Within HSE, Li₂HfBr₆ (P-31m) is found to have a calculated energy band gap of 4.34 eV.

V₆NiGe (Pm-3) was studied in r²SCAN, where its shear elastic modulus equals 97 GPa and its Young's modulus equals 251 GPa.

Ba₄BiAsBr₂ (P2/m) was studied in r2SCAN+rVV10 shifted to the HSE06 gap, where its nb(589 nm) equals 2.69, its RI at 589 nm (vibration direction 7° from a) equals 2.88 and its refractive index (589 nm, nearly ⊥ ab plane) equals 2.98.

Within r²SCAN, Sr₂InSi (Amm2) is found to have an elastic stiffness constant C44 of 23.7 GPa, an elastic stiffness constant C55 of 27.7 GPa and an elastic stiffness constant C66 of 35.9 GPa.

Within r2SCAN+rVV10, Bi₄Te₃(10-14) [R-3m] grown on Si(100) [Fd-3m] is found to have an ideal work of separation (W_sep) of 1.46 J/m², a minimum interfacial distance of 2.53 Å and an interface dipole barrier of -0.380 eV.

Li₃TaO₄ (C2/m) was studied in r²SCAN, where its zz component of the Ta electric-field-gradient tensor in its principal axis system equals -42.7 ×10²¹ V/m², its electric field gradient asymmetry η at the tantalum nucleus equals 0.52, its magnitude of CQ(Ta) equals 3273 MHz and its highest ν_NQR(Ta) equals 682 MHz.

CaTa₆O₁₂ (Imm2) was studied in r²SCAN, where its shear elastic modulus equals 113 GPa and its Young's modulus equals 283 GPa.

MoSb₂ (C2/m) was studied in HSE, where its calculated band gap including spin-orbit coupling equals 0.00 eV.